DFT results

Within DFT (PBEsol), tetragonal CaPd2SiP [I4mm, no. 107] is found to have a volume of the unit cell (Z = 2) of 165.9 Å³.
Within LAK, Sr2Bi2O5 [Pnma] is found to have a volume of the unit cell (36 atoms) of 706.0 Å³.
triclinic RbTaMoO6 [P1, no. 1] was studied in r2SCAN meta-GGA, where its volume of the unit cell equals 561.6 Å³, its number of atoms in the cell equals 36 and its volume per atom equals 15.60 Å³.
cubic Y6In2C [Fm-3m, no. 225] was studied in r2SCAN meta-GGA, where its volume of the unit cell (Z = 4) equals 945.0 Å³.
B2 YZn [Pm-3m] was studied in PET-OMAD-S (machine-learned potential), where its volume of the unit cell equals 43.65 Å³ and its number of atoms in the cell equals 2.
tetragonal Ti3Ag [P4/mmm, no. 123] was studied in rMS-RPBEl, where its volume of the unit cell (4 atoms) equals 69.04 Å³.
hcp Tc [P63/mmc] was studied in BLYP, where its volume of the unit cell (2 atoms) equals 30.12 Å³.
Within r2SCAN meta-GGA, orthorhombic Pd8ZnSb2 [Immm, no. 71] is found to have a volume of the unit cell of 358.8 Å³, a number of atoms in the cell of 22 and a volume per atom of 16.31 Å³.
SrCaS6 [P-4] was studied in DFT-LDA, where its volume of the unit cell (8 atoms) equals 156.4 Å³.
monoclinic Cu2ZnSnSeTe3 [Cm, no. 8] was studied in HSEsol, where its volume of the unit cell (Z = 2) equals 424.0 Å³.
Within optB88-vdW, monoclinic BaSrCa2S8 [P2, no. 3] is found to have a volume of the unit cell of 304.8 Å³, a number of atoms in the cell of 12 and a volume per atom of 25.40 Å³.
Within DFT (PBEsol), Al5P4As [R-3m] is found to have a volume of the unit cell (hexagonal axes) of 490.9 Å³ and a number of atoms in the cell of 30.
orthorhombic CaNiAg [Imma, no. 74] was studied in DFT (PBEsol), where its volume of the unit cell equals 213.5 Å³ and its number of formula units Z equals 4.
orthorhombic FePtPd3Ni3 [Pmm2, no. 25] was studied in SevenNet-0 (machine-learned potential), where its volume of the unit cell (8 atoms) equals 107.4 Å³ and its volume per atom equals 13.42 Å³.
Within r2SCAN meta-GGA, FeCoAs2 [Pmn21] is found to have a volume of the unit cell of 107.2 Å³ and a number of formula units Z of 2.
Within r2SCAN meta-GGA, fluorite-type AuGa2 is found to have a volume of the unit cell (12 atoms) of 227.3 Å³.
Within DFT-LDA, rhombohedral Zn5Se4Te [R3m, no. 160] is found to have a volume of the unit cell (hexagonal axes) of 682.3 Å³ and a number of atoms in the cell of 30.
Within r2SCAN meta-GGA, CaAcZn2 [Fm-3m] is found to have a volume of the unit cell of 437.6 Å³ and a number of atoms in the cell of 16.
Sc2ZrAl6 [P6/mmm] was studied in PET-OMat-S (machine-learned potential), where its volume of the unit cell equals 164.5 Å³ and its number of atoms in the cell equals 9.
rhombohedral NaLi2SbBr6 [R-3, no. 148] was studied in DFT-LDA, where its volume of the unit cell (hexagonal axes, Z = 3) equals 782.5 Å³.
Within r2SCAN meta-GGA, tetragonal MgHfIn2 [P4/mmm, no. 123] is found to have a volume of the unit cell of 84.52 Å³ and a number of atoms in the cell of 4.
Tl2W2O7 [P21/c] was studied in r2SCAN meta-GGA, where its volume of the unit cell (Z = 2) equals 338.4 Å³.
orthorhombic Nb2CrMnP2 [Pmn2_1, no. 31] was studied in DFT (PBEsol), where its volume of the unit cell equals 156.3 Å³, its number of atoms in the cell equals 12 and its volume per atom equals 13.03 Å³.
Within MACE-MPA-0 (machine-learned potential), monoclinic Ag3Cd2SbO6 [C2/m, no. 12] is found to have a volume of the unit cell of 380.6 Å³ and a number of atoms in the cell of 24.